DFT results

[HSE06] amorphous Zr16.67Si16.67O66.67 (at.%), electrons trapped by the film itself (remark: this method failed its lab check; a learned potential made the glass): standard deviation of the (0/-1) charge transition level above the VBM across sites = 0.16 eV, standard deviation of the (-1/-2) charge transition level above the VBM across sites = 0.47 eV, standard deviation of the (0/-2) charge transition level above the VBM across sites = 0.26 eV
[HSE06] amorphous Si40N40O20 (at.%), Sn substituting for Si (remark: this method failed its lab check in oxides; a learned potential made the glass): standard deviation of the (0/-1) charge transition level above the VBM across sites = 0.35 eV, standard deviation of the (-1/-2) charge transition level above the VBM across sites = 0.47 eV, standard deviation of the (0/-2) charge transition level above the VBM across sites = 0.35 eV